Simulation summary

Task: estimate the DFT (r2SCAN) result for Sc<sub>8</sub>CSe<sub>3</sub>S<sub>3</sub> (space group R-3m, #166).
Answer: rigidity modulus 59.8 GPa, Young's modulus E 146 GPa, Poisson's coefficient ν 0.22, D<sub>calc</sub> 4.02 g/cm³, bulk modulus under hydrostatic loading 86.7 GPa and universal anisotropic index 0.36